{"formula": "NaK5O2Cl2", "sg": "Amm2", "xc": "r2SCAN+rVV10 shifted to the HSE06 gap", "n (E ∥ a, λ = 589 nm)": 1.65, "index of refraction along b at a wavelength of 589 nm": 1.66, "index of refraction for c-polarized light (589 nm)": 1.66}
{"formula": "Sn2CdPbTeSe3", "sg": "Fmmm", "xc": "HSE", "remark": "doubtful", "average DOS within approximately ±0.4 eV of the Fermi level [states/eV per atom]": 0.051}
{"formula": "AuAg4Ca5", "sg": "P4/mmm", "xc": "r²SCAN", "Fermi-level DOS including spin-orbit effects [per eV per atom]": 0.75}
{"formula": "SnFeMnNb", "sg": "F-43m", "xc": "r²SCAN", "G [GPa]": 72.0, "elastic modulus [GPa]": 183, "transverse contraction ratio": 0.27, "ρ [g/cc]": 8.64, "modulus of hydrostatic compression [GPa]": 135, "universal anisotropy index A^U": 0.69}
{"formula": "CuCdSr4P2As2", "sg": "Pm", "xc": "DFT-LDA", "average volume per atom [Å³ per atom]": 26.5}
{"formula": "Al4NP2Sb", "sg": "P-4m2", "case": "-0.8% biaxial strain in the (110) plane", "xc": "MACE-MPA-0 (machine-learned potential)", "average volume per atom [Å³ per atom]": 19.1}
{"formula": "Cu2HPS4", "sg": "P1", "xc": "HSE", "calculated band gap [eV]": 2.45}
{"formula": "V2HfSSe5", "sg": "P3m1", "xc": "rVV10", "net magnetic moment μ [μB/atom]": 0.23}
{"formula": "MgCaSr3", "sg": "C2/m", "xc": "r²SCAN", "elastic stiffness C46 [GPa]": -1.0}
{"formula": "Y2Mg3Zn3", "sg": "R3m", "xc": "r²SCAN", "Y 4d projected DOS at the Fermi level (states/eV per Y atom)": 0.72, "Zn 3d projected DOS at the Fermi level (states/eV per Zn atom)": 0.008}
{"formula": "PdKRbP2", "sg": "Cmcm", "xc": "r2SCAN+rVV10", "calculated band gap [eV]": 1.14}
{"formula": "Rh7Sn", "sg": "Fm-3m", "xc": "r²SCAN", "incompressibility [GPa]": 252}
{"formula": "C10H22N2O4Zn", "sg": "C2/c", "xc": "HSE", "calculated minimum direct band gap [eV]": 6.74, "calculated SOC-corrected band gap [eV]": 6.71}
{"formula": "K3CmO3", "sg": "Imma", "xc": "r²SCAN", "nearest-neighbour distance d(Cm–O) [angstrom]": 2.15, "K–O nearest-neighbor distance [angstrom]": 2.59}
{"formula": "Ru2YbGe2(100) surface", "sg": "I4/mmm", "case": "8.4 Å film", "xc": "r2SCAN-L", "remark": "doubtful: it includes the strain energy of another functional's geometry", "surface energy σ [J/m^2]": 1.73}
{"formula": "Zr2FeAs", "sg": "P21/m", "xc": "r²SCAN", "average volume per atom [Å³ per atom]": 18.2}
{"formula": "C5H7Cl3O", "sg": "P21/c", "xc": "r2SCAN with spin–orbit coupling", "hole-band spin splitting [meV]": 0.00, "valence-band spin-splitting coefficient α [eV Å]": 0.00, "magnitude of the conduction-band spin splitting [meV]": 0.00, "conduction-band spin-splitting constant α [eV Å]": 0.00}
{"formula": "Sn2LaTlCl8", "sg": "P-1", "xc": "r2SCAN+rVV10", "energy above the hull (EAH) [meV per atom]": 90, "cohesive energy [eV/atom]": 3.69, "ρ [g/cc]": 3.83, "formation energy with SOC [eV/atom]": -1.673}
{"formula": "Cd4SSe2Te", "sg": "R3m", "case": "-1% biaxial strain in the (10-10) plane", "xc": "HSE", "calculated direct gap Eg,dir [eV]": 0.815, "strain-induced change in total energy [meV per atom]": 1.355, "half-trace of the in-plane stress tensor (compression negative) [GPa]": -0.735}
{"formula": "PdNiLa2As2", "sg": "P-6m2", "xc": "r²SCAN", "Ni–As nearest-neighbor distance [angstrom]": 2.48, "Pd–As nearest-neighbor distance [angstrom]": 2.48, "La–As nearest-neighbor distance [angstrom]": 3.18}
{"formula": "SnTaTiC", "sg": "P-6m2", "xc": "r²SCAN", "reflectance trough wavelength [nm]": 550, "reflectance at the dip [%]": 43}
{"formula": "IrAg3Br8", "sg": "R-3m", "xc": "r2SCAN+rVV10", "Ir–Br nearest-neighbor distance [angstrom]": 2.48, "Ag–Br nearest-neighbor distance [angstrom]": 2.66}
{"formula": "Pr3Rb3P4S16", "sg": "P-1", "xc": "r2SCAN+rVV10", "⟨V_Bader⟩(Rb) [Å^3]": 29.1, "⟨V_Bader⟩(Pr) [Å^3]": 19.5, "⟨V_Bader⟩(P) [Å^3]": 10.0, "⟨V_Bader⟩(S) [Å^3]": 30.9}
{"formula": "Al39Ti19Hf2", "sg": "Pmmm", "xc": "r²SCAN", "ρ [g/cc]": 4.03, "energy above the convex hull of competing phases [meV per atom]": 18, "cohesive energy [eV/atom]": 4.48, "total density of states (TDOS) at EF [per eV per atom]": 0.36}